Compound	Space group	Case	Theory	Remark	Result
AlTe	P6_3/mmc, No. 194	-	r2SCAN+D3(BJ)	-	volume 29.2 Å3/atom
Ca(N2H4)2(BH4)2	C2/m, No. 12	-	r2SCAN+rVV10 and r2SCAN	-	Fröhlich α (electrons) 3.50; electron polaron binding energy E_p 159 meV; polaron effective mass m*_p (electron) 2.2 mₑ; effective LO phonon energy ħω_LO 43 meV
NbV2W2	R-3m, No. 166	-	DFT-r2SCAN	-	density of states at the Fermi level with spin-orbit coupling 1.05 per eV per atom; atomization energy per atom with SOC 6.17 eV per atom
Y5Co5Ga	Cmcm, No. 63	Co 2p core level, reference: CoTe2, in space group 164	DFT-r2SCAN	-	binding energy E_B (E_F = 0) 778.20 eV; core-level shift 0.14 eV; initial-state contribution to the core-level shift 0.50 eV; core-level shift due to final-state effects -0.36 eV
Cmcm NiB(111) on P4/nmm AgLaOS(103)	-	-	r2SCAN+rVV10	this method failed a lab check: work of separation	ideal work of separation 1.75 J/m2
Cu2AlS3	Cc, No. 9	-	DFT-r2SCAN	-	ε″ (interband, 3 eV) 0.00; ε″ (interband, 5 eV) 7.1
CdGa4P4Se	R3m	-	M08-HX	-	calculated band gap 4.23 eV
HfPt3Al	C2/m, No. 12	-	DFT-r2SCAN	-	ε″ (interband, 0.5 eV) 44; ε″ (interband, 0.75 eV) 36; ε″ (interband, 1 eV) 33; ε″ (interband, 1.25 eV) 27; ε″ (interband, 1.5 eV) 24; ε″ (interband, 2 eV) 19